Simulation summary

crystal & space group & case & method & remark & result \\
\hline
Hf-Pt-Al compound Hf2PtAl3 & R-3m, No. 166 & - & r²SCAN & - & B_0 155 GPa \\
Sr3(PO4)2 (strontium phosphate) & Cmce, No. 64 & - & r²SCAN & - & number of 3p electrons per phosphorus atom in filled states 1.0; occupied P 3p band centre relative to the VBM -4.69 eV; number of 2p electrons per oxygen atom in filled states 5.1; occupied O 2p band centre relative to the VBM -2.40 eV \\
cobalt niobium oxide Co3NbO8 & Cc, No. 9 & - & r2SCAN+U & - & electron m* (∥ b) 4.5 m₀; effective electron mass at 2° to the a direction 5.2 m₀ \\
Sc3AsTe2 & C2/m, No. 12 & - & r2SCAN, at 300 K with vibrations & - & mean atomic volume at room temperature (r²SCAN, lattice vibrations included) 24.14 Å3/atom \\
Ba-Pd-Pt-Ga compound Ba2PdPtGa6 & R-3m, No. 166 & - & r²SCAN & - & modulus of rigidity (G) 39.5 GPa; modulus of elasticity 101 GPa; Poisson ratio (ν) 0.27; theoretical density 7.37 g/cm³; K 73.8 GPa; universal anisotropy index A^U 1.2 \\
barium lanthanum tungsten oxide BaLa2WO7 & P21/c, No. 14 & - & r²SCAN & - & barium electric field gradient (V_zz) 9.58 ×10²¹ V/m²; EFG asymmetry (Ba) 0.76; size of the Ba NMR quadrupolar coupling C_Q 54.7 MHz; highest Ba NQR frequency 29.8 MHz; tungsten electric field gradient (V_zz) -6.73 ×10²¹ V/m²; EFG asymmetry (W) 0.38 \\
niobium telluride Nb5Te4 & I4/m, No. 87 & (210) facet & r2SCAN+rVV10 & perhaps lowered by a distortion & surface energy per unit area 0.65 J m-2 \\
Ba2Zn2Sb3 & C2/m & 121Sb Mössbauer spectrum & r2SCAN+rVV10 & - & ⟨δ⟩ relative to InSb 0.73 mm/s \\
Ba3ZnSb2O9 & P63/mmc, No. 194 & Sb/Zn site exchange, charge: 0 & r²SCAN & - & total energy change on exchanging the positions of two nearby atoms 1.55 eV \\
Ba3Cu2Al2F16 & P21 & - & r²SCAN & - & first-order pressure coefficient of the electronic gap -16.3 meV/GPa; computed change in band gap per unit volumetric strain 1.03 eV; computed hydrostatic deformation potential of the lowest direct gap (dE/d ln V) 1.03 eV; d ln M/d ln V 0.02; K 63.1 GPa \\
indium plutonium oxide In6PuO12 & R-3, No. 148 & - & r2SCAN+U & - & NN Pu–O separation 2.07 Å; NN In–O separation 2.10 Å \\
aluminum tin selenide AlSnSe2 & I4/mcm, No. 140 & negative charge carriers (e⁻) & r2SCAN with spin–orbit coupling & The undoped crystal's own electrons and holes change the coefficient by 10 μV/K or more up to 10²¹ per cm³ at 300 K, up to 10²¹ at 600 K and up to 10²¹ at 900 K, and the second set's often at heavier doping and lower temperature too. Those values hang on the overlap, and on giving electrons and holes the same relaxation time. r2SCAN can close a real gap. HSE06 gives these bands no gap & maximum S²σ/τ at room temperature 0.75 ×10¹⁰ W/(m K² s); maximum S²σ/τ at 600 K 1.1 ×10¹⁰ W/(m K² s); maximum S²σ/τ at 900 K 1.7 ×10¹⁰ W/(m K² s) \\
KCrH2F6 & C2/c, No. 15 & - & r2SCAN+U & - & E_hull 38 meV atom⁻¹; theoretical density 2.64 g/cm³ \\
antifluorite potassium sulphide & - & potassium diffusion via vacancies, charge state -1 & r²SCAN & not checked against measurements & activation energy for one nearest-neighbor hop (3.70 Å) 0.30 eV \\
thallium vanadium oxide Tl2V2O7 & Fd-3m, No. 227 & double counting: following, bands: pbesol, kelvin: 600 & PBEsol+DMFT at 600 K, paramagnetic & - & paramagnetic DMFT band gap 0.0 eV; DMFT mass renormalization 1.40; DMFT electronic specific heat coefficient per formula unit 21.0 mJ/(mol K²); largest screened local moment along one axis from paramagnetic DMFT 0.32 Bohr magnetons; maximum instantaneous local moment along a single axis (DMFT) 1.50 Bohr magnetons \\
strontium iridium boride SrIr4B4 & P42/n, No. 86 & - & r²SCAN & - & abs. cross section per particle volume (small sphere in water, 400–700 nm) 12 μm²/μm³; abs. cross section per particle volume (small sphere in water, 700–1350 nm) 4.7 μm²/μm³ \\